AuZn(100) (Pm-3m) on In6WO12(12-3-1) (R-3); r2SCAN+rVV10 (remark: this method failed a lab check: work of separation); work of separation W_sep: 1.57 J/m2
Mg2Hg2SSe3 (space group R3m); PBEsol; volume: 26.6 A^3/atom
Zn3Ga2Cr12S24 (space group I-4m2); r2SCAN; elastic constant C11: 152 GPa; elastic constant C12: 45.4 GPa; elastic constant C13: 62.4 GPa; elastic constant C33: 130 GPa; elastic constant C44: 49.8 GPa; elastic constant C66: 34.6 GPa
MgPd3Pt6 (space group P21/m); r2SCAN; density of states at the Fermi level: 1.18 per eV per atom
Ge–Te–S glass (21 at.% Ge, 35 at.% Te and 44 at.% S); r2SCAN+rVV10 (remark: a learned potential made the glass; the alloy has partly unmixed; its conductivities tend to be high); Cahill-Watson-Pohl minimum thermal conductivity at room temperature: 0.28 W/(m·K); high-temperature k_min from the Cahill model: 0.28 W/(m·K); longitudinal wave velocity: 2.38 km/s; transverse sound velocity v_t: 1.30 km/s
La3PdAg2 (space group Cmmm); r2SCAN; elastic constant C11: 76.6 GPa; elastic constant C12: 50.8 GPa; elastic constant C13: 47.9 GPa; elastic constant C22: 83.0 GPa; elastic constant C23: 52.2 GPa; elastic constant C33: 83.8 GPa
CdAlBiTe (space group Pca21), temperature: 300, bands: hse06, carriers: electrons, doping: 19; AMSET (r2SCAN's bands fitted to HSE06's, with spin-orbit coupling); AMSET-calculated electron mobility μ_e at room temperature: 3983 cm²/Vs; electron drift mobility along the second-best axis at room temperature from AMSET: 3874 cm²/Vs; Fröhlich scattering fraction for electrons in the impurity-free crystal at room temperature: 97 %; intrinsic electron–polar-phonon scattering rate at room temperature: 8.6 per ps; electron drift mobility μ computed using AMSET at a carrier density of 10¹⁹ cm⁻³ and 300 K: 1522 cm²/Vs; electrical conductivity at an electron concentration of 10¹⁹ cm⁻³ and 300 K (AMSET): 2438 S/cm
LaPd6Cu6 (space group Immm); r2SCAN; La 5d PDOS at E_F (states/eV/La atom): 0.31; La 4f PDOS at E_F (states/eV/La atom): 0.037; Pd 4d PDOS at E_F (states/eV/Pd atom): 0.21; Cu 3d PDOS at E_F (states/eV/Cu atom): 0.098
Ac2N2Se (space group C2/c); r2SCAN; hull distance: 0.0 meV/atom; cohesive energy of the solid: 5.46 eV/atom; calculated density: 8.42 g/cm3; ΔE_f with SOC: -1.617 eV/atom
CsTl2ZnF5 (space group I4/mcm); HSE06; calculated E_gap: 4.23 eV
normal spinel Mg2SnO4 (space group Fd-3m), neutral O vacancy, O-rich; r2SCAN; defect formation energy (no ionic relaxation): 4.72 eV; ΔM_net: 0.0 μB
Ir3B2 (space group Imma); r2SCAN; calculated E_gap: 0.00 eV